Computed values

compound; space group; theory; remark; result
potassium silver manganese chloride (KAgMnCl6); No. 149; r2SCAN+rVV10; another spin order may be lower; magnetic moment 3.00 μB/formula unit
BiRh3S6; P-31c; r2SCAN+rVV10; -; magnetic moment 0.00 μB/formula unit
Rb2ZnSb2Te5; No. 58; HSEsol; -; total magnetic moment per formula unit 0.00 μB
intermetallic PdHg; No. 62; r2SCAN; -; magnetic moment per formula unit 0.00 μB
KLi2BAs2; No. 139; r2SCAN; -; total spin moment 0.00 μB per formula unit
intermetallic VNiRuGa; No. 216; r2SCAN; -; total magnetic moment per formula unit 2.0 μB
gadolinium platinum aluminum silicide (Gd2PtAl4Si2); No. 139; r2SCAN; -; net moment per formula unit 0.00 μB
Rb11La8Ta12O47(OH); No. 1; HSE06; -; total spin moment 0.00 μB/formula unit
3R-molybdenum disulphide; -; rev-vdW-DF2; -; total magnetic moment 0.00 μB per formula unit
La2Pt4Ge3P; Pm; r2SCAN; -; total spin moment 0.00 μB/formula unit
Ni(OH)3·H2O; No. 7; r2SCAN; -; magnetic moment 1.0 μB/formula unit
bismuth indium sulfide (Bi3InS6); No. 160; r2SCAN+rVV10; -; magnetic moment 0.00 μB/formula unit